First-principles data

When ordered HfGa₀.₅Al₁.₅ in R-3m is calculated with DFT (r2SCAN), the unit cell volume (hexagonal axes) is 303.9 Å³ and the number of atoms in the cell is 18.